Computed values

Task: estimate the r2SCAN result for Hf2Mo3Si4 (P21/c).
Answer: energy above hull 14 meV/atom, cohesive energy 6.03 eV/atom, states at Fermi level 0.58 per eV per atom, unenhanced Sommerfeld coefficient 12.33 mJ/(mol K²), density 9.08 g/cm³ and formation energy with spin-orbit coupling -0.669 eV/atom

Q: What does r2SCAN give for ordered In0.375Ga0.625 (P4/mmm)?
A: The energy above hull is 107 meV/atom, the cohesive energy is 2.57 eV/atom, the states at Fermi level is 0.42 per eV per atom, the unenhanced Sommerfeld coefficient is 1.00 mJ/(mol K²) and the density is 6.82 g/cm³.

Task: estimate the r2SCAN result for Sm2Fe3Si5 (P4/mnc).
Answer: energy above hull 22 meV/atom, states at Fermi level 0.22 per eV per atom, unenhanced Sommerfeld coefficient 5.2 mJ/(mol K²), density 6.65 g/cm³ and net moment without 4f moments 0.00 μB per formula unit

Task: estimate the PBEsol+DMFT result for niobium(II) oxide (NbO) (Pm-3m) (under uniaxial strain of +1% in the [111] direction).
Answer: electronic heat capacity coefficient γ 2.592 mJ/(mol K²)
When unstrained NbO (ordered defect NaCl, Pm-3m) is measured, the Sommerfeld coefficient is 2.48 mJ/(mol K²).

Q: What does r2SCAN give for MnZn3 (P63/mmc)?
A: The energy above hull is 0.0 meV/atom, the cohesive energy is 2.01 eV/atom, the states at Fermi level is 0.39 per eV per atom, the unenhanced Sommerfeld coefficient is 3.64 mJ/(mol K²) and the density is 7.48 g/cm³.

Q: What does r2SCAN give for BaZnSbF (P4/nmm)?
A: The energy above hull is 0.0 meV/atom, the cohesive energy is 3.74 eV/atom, the states at Fermi level is 0.07 per eV per atom, the unenhanced Sommerfeld coefficient is 0.64 mJ/(mol K²), the density is 5.89 g/cm³ and the formation energy with spin-orbit coupling is -2.011 eV/atom.

Q: What does PBEsol+DMFT give for Heusler TiCo2Al (Fm-3m) (+3% uniaxial strain along [001])?
A: The electronic heat capacity coefficient γ is 13.336 mJ/(mol K²).

Task: estimate the self-consistent phonons (a learned potential corrected by r2SCAN+rVV10, on DFT's structure as the potential relaxed it when warm) result for ScInSe2 (R-3m).
Answer: vibrational entropy at 300 K by SCPH in a potential corrected to r2SCAN 166.0 J/(mol K), vibrational free energy at 300 K by SCPH in a potential corrected to r2SCAN -49.8 meV per atom, volume at 300 K by SCPH in a potential corrected to r2SCAN 25.48 Å³ per atom and anharmonicity σ at 300 K by SCPH in a potential corrected to r2SCAN+rVV10 0.29

Q: What does PBEsol+DMFT give for Ni2PdIn2 (P3m1)?
A: The electronic heat capacity coefficient γ is 7.990 mJ/(mol K²).

Q: What does r2SCAN give for Mn24Al5 (I-43m)?
A: The energy above hull is 74 meV/atom, the cohesive energy is 3.35 eV/atom, the states at Fermi level is 0.56 per eV per atom, the unenhanced Sommerfeld coefficient is 38.3 mJ/(mol K²) and the density is 6.15 g/cm³.

Q: What does r2SCAN give for Sc3PtIn3Ge2 (P-62m)?
A: The energy above hull is 64 meV/atom, the cohesive energy is 4.33 eV/atom, the states at Fermi level is 0.59 per eV per atom, the unenhanced Sommerfeld coefficient is 12.51 mJ/(mol K²), the density is 7.54 g/cm³ and the formation energy with spin-orbit coupling is -0.694 eV/atom.

Task: estimate the PBEsol+DMFT result for HfVB4 (Pmma) (2/2 SL).
Answer: electronic heat capacity coefficient γ 7.866 mJ/(mol K²)

Q: What does r2SCAN give for Ti4Rh15Sn (P4/mmm)?
A: The energy above hull is 2 meV/atom, the cohesive energy is 5.78 eV/atom, the states at Fermi level is 0.85 per eV per atom, the unenhanced Sommerfeld coefficient is 40.0 mJ/(mol K²), the density is 10.85 g/cm³ and the formation energy with spin-orbit coupling is -0.592 eV/atom.

Task: estimate the r2SCAN result for Fe2IrPt (P4/mmm).
Answer: energy above hull 0.0 meV/atom, cohesive energy 5.82 eV/atom, states at Fermi level 0.52 per eV per atom, unenhanced Sommerfeld coefficient 4.88 mJ/(mol K²), density 15.22 g/cm³ and formation energy with spin-orbit coupling -0.270 eV/atom

Task: estimate the r2SCAN+U result for Sr2La2Mn4O11 (I4/mmm).
Answer: energy above hull 46 meV/atom, states at Fermi level 0.07 per eV per atom, unenhanced Sommerfeld coefficient 3.0 mJ/(mol K²) and density 5.99 g/cm³

Q: What does r2SCAN+U give for VO (Pmmn)?
A: The isochoric heat capacity (50 K) is 2.4 J/(mol K), the isochoric heat capacity (100 K) is 12.4 J/(mol K), the isochoric heat capacity (200 K) is 30.4 J/(mol K), the isochoric heat capacity (298 K) is 39.2 J/(mol K), the isochoric heat capacity (600 K) is 46.8 J/(mol K) and the isochoric heat capacity (1000 K) is 48.8 J/(mol K).
When VO (Fm-3m) is measured, the heat capacity is 45.4 J/(mol K) (298 K).

Task: estimate the r2SCAN result for TiZnInGa (Pmmm).
Answer: energy above hull 86 meV/atom, cohesive energy 3.11 eV/atom, states at Fermi level 0.29 per eV per atom, unenhanced Sommerfeld coefficient 2.76 mJ/(mol K²) and density 7.40 g/cm³

Task: estimate the r2SCAN result for Ca4LaAg5 (P4/mmm).
Answer: energy above hull 30 meV/atom, cohesive energy 2.94 eV/atom, states at Fermi level 0.80 per eV per atom, unenhanced Sommerfeld coefficient 18.9 mJ/(mol K²) and density 5.45 g/cm³

Task: estimate the r2SCAN result for Ba2LuRhO6 (Fm-3m).
Answer: energy above hull 0.0 meV/atom, cohesive energy 5.66 eV/atom, states at Fermi level 0.34 per eV per atom, unenhanced Sommerfeld coefficient 8.1 mJ/(mol K²) and density 7.64 g/cm³

Q: What does r2SCAN give for Ca2Pd3ZnSi4 (P-4m2)?
A: The energy above hull is 53 meV/atom, the cohesive energy is 4.32 eV/atom, the states at Fermi level is 0.35 per eV per atom, the unenhanced Sommerfeld coefficient is 8.4 mJ/(mol K²) and the density is 5.49 g/cm³.

Task: estimate the r2SCAN+rVV10, harmonic, at constant volume result for ZnGaAsS (Pmn21).
Answer: harmonic heat capacity at 298 K by r2SCAN 91.2 J/(mol K)

Task: estimate the r2SCAN result for Zr5Sn3B (P63/mcm).
Answer: specific heat at 300 K 0.259 J/(g K) and electrons part of heat capacity 3.6 J/(mol K)

Q: What does r2SCAN+rVV10, harmonic give for PtTe5 (P2/m)?
A: The top of the phonon spectrum by r2SCAN is 168 cm⁻¹, the vibrational entropy at 298 K by r2SCAN is 270.0 J/(mol K), the most imaginary phonon (negative, or 0 if there is none) by r2SCAN is 0 cm⁻¹, the root-mean-square displacement of Te along one axis at 0 K by r2SCAN is 0.0404 Å, the mean frequency of Te's vibrations by r2SCAN is 101 cm⁻¹ and the mean force constant of Te by r2SCAN is 87 N/m.

Q: What does PBEsol give for In4PAsBi2 (P-42m)?
A: The lowest optical phonon at the zone centre (negative if imaginary) is 31.18 cm⁻¹, the mean linear thermal expansion coefficient at 300 K is 2.891 10⁻⁶/K, the mean Grüneisen parameter at 300 K is 0.319, the heat capacity at constant pressure at 300 K is 191.76 J/(mol K) and the entropy at 298.15 K is 354.40 J/(mol K).

Q: What does r2SCAN+rVV10 give for AgBiP2Se6 (R-3)?
A: The vibrational entropy (50 K) is 82 J/(mol K), the vibrational entropy (100 K) is 179 J/(mol K), the vibrational entropy (200 K) is 313 J/(mol K), the vibrational entropy (298 K) is 402 J/(mol K), the vibrational entropy (600 K) is 569 J/(mol K) and the vibrational entropy (1000 K) is 695 J/(mol K).

Task: estimate the r2SCAN result for Ca2RhHfO6 (P21/c).
Answer: energy above hull 38 meV/atom, cohesive energy 6.05 eV/atom, states at Fermi level 0.17 per eV per atom, unenhanced Sommerfeld coefficient 3.9 mJ/(mol K²), density 6.34 g/cm³ and formation energy with spin-orbit coupling -2.750 eV/atom

Task: estimate the r2SCAN+rVV10 result for GdZrSb (I4/mmm).
Answer: energy above hull 0.0 meV/atom, cohesive energy 5.30 eV/atom, states at Fermi level 0.61 per eV per atom, unenhanced Sommerfeld coefficient 4.29 mJ/(mol K²), density 8.02 g/cm³ and formation energy with spin-orbit coupling -0.947 eV/atom

Q: What does r2SCAN+rVV10 give for La4N2Te2S (C2/m)?
A: The isochoric heat capacity (50 K) is 79.2 J/(mol K), the isochoric heat capacity (100 K) is 140.4 J/(mol K), the isochoric heat capacity (200 K) is 187.2 J/(mol K), the isochoric heat capacity (298 K) is 204.3 J/(mol K), the isochoric heat capacity (600 K) is 218.7 J/(mol K) and the isochoric heat capacity (1000 K) is 222.3 J/(mol K).

Q: What does PBEsol+DMFT give for Ti3Rh (Fm-3m) (remark: not the ground state)?
A: The electronic heat capacity coefficient γ is 23.156 mJ/(mol K²).

Q: What does r2SCAN give for Ti2VGe6 (C222)?
A: The energy above hull is 95 meV/atom, the cohesive energy is 4.45 eV/atom, the states at Fermi level is 0.37 per eV per atom, the unenhanced Sommerfeld coefficient is 7.74 mJ/(mol K²) and the density is 7.02 g/cm³.

Task: estimate the r2SCAN+rVV10, harmonic, at constant volume result for Cu2Hg2SnSe5 (C2).
Answer: harmonic heat capacity at 298 K by r2SCAN 240 J/(mol K)

Q: What does r2SCAN give for Ni3Zn2As (R-3m)?
A: The energy above hull is 108 meV/atom, the cohesive energy is 3.46 eV/atom, the states at Fermi level is 0.60 per eV per atom, the unenhanced Sommerfeld coefficient is 8.52 mJ/(mol K²) and the density is 8.41 g/cm³.